DFT results

Be in place of Ga or In at the interface of In0.5Ga0.5As on InP(001), 1.43×10¹⁴ per cm² by DFT (r2SCAN) → energy relative to the main interface site (in place of In, in the interior of InP) 0.25 eV, energy relative to the main interface site (in place of In, in the seventh atomic layer of InP) 0.24 eV, energy relative to the main interface site (in place of In, in the third atomic layer of InP) 0.14 eV, energy relative to the main interface site (in place of In, in the first atomic layer of InP) 0.05 eV, energy relative to the main interface site (in place of In, in the second atomic layer of In0.5Ga0.5As) 0.10 eV, energy relative to the main interface site (in place of Ga, in the second atomic layer of In0.5Ga0.5As) 0.00 eV
S impurity on a mixed (Ge,Si) site at the interface between CoSi₂(001) and Si₀.₅Ge₀.₅(001), 1.62×10¹⁴ per cm² by DFT (r2SCAN) (remark: another sort of site lies lower; a nearly equal site gives another shift; the contact is strongly strained; a lone dopant may differ; an idealized interface; this method failed its lab check) → energy relative to the main interface site (in place of Si, in the second atomic layer of CoSi2) 0.26 eV, energy relative to the main interface site (in place of Co, in the interior of CoSi2) 0.81 eV, energy relative to the main interface site (in place of Si, in the interior of CoSi2) 1.03 eV
Te_Si at the graded SiO₂/Si(110) interface, 1.59×10¹⁴ per cm² by DFT (r2SCAN) (remark: another sort of site lies lower; energies inside the oxide are probably several eV too high; a lone dopant may differ; an idealized interface; this method failed its lab check) → energy relative to the main interface site (in place of Si, in the interior of SiO2) 5.64 eV, energy relative to the main interface site (in place of O, in the interior of SiO2) -0.63 eV
Zn in place of Al or Ga at the interface of AlAs on GaAs(001), 1.56×10¹⁴ per cm² by DFT (r2SCAN) → energy relative to the main interface site (in place of Ga, in the interior of GaAs) -0.05 eV, energy relative to the main interface site (in place of Ga, in the eighth atomic layer of GaAs) -0.04 eV, energy relative to the main interface site (in place of Ga, in the fourth atomic layer of GaAs) 0.00 eV, energy relative to the main interface site (in place of Ga, in the second atomic layer of GaAs) 0.04 eV, energy relative to the main interface site (in place of Al, in the first atomic layer of AlAs) 0.09 eV, energy relative to the main interface site (in place of Al, in the interior of AlAs) 0.23 eV
interfacial Ti occupying the Ni site in the NiSi₀.₅Ge₀.₅(101̄)/Si₀.₅Ge₀.₅(111) junction, 1.88×10¹⁴ per cm² by DFT (r2SCAN) (remark: a lone dopant may differ; an idealized interface; this method failed its lab check) → energy relative to the main interface site (in place of Ni, in the second atomic layer of NiSi0.5Ge0.5) 0.00 eV, energy relative to the main interface site (in place of Ni, in the interior of NiSi0.5Ge0.5) 1.12 eV